DFT results

crystal & symmetry & case & theory & remark & result \\
\hline
trigonal Y2O2S & - & Y interstitial & r2SCAN with HSE06 band edges & - & emission bandwidth at 300 K for hole capture by a center of charge +2 0.46 eV \\
zirconium oxide ZrO2 & Pca2_1 & W at the Zr position & DD-RSH-CAM & further charges may be stable & emission bandwidth at 300 K for hole capture by a center of charge +1 0.72 eV \\